DFT results

orthorhombic Mg-Cd-In-Bi compound MgCdInBi (space group No. 47) by HSE (remark: doubtful) => energy of mixing from Mg2InBi and Cd2InBi in the P4/mmm structure -19.43 meV/atom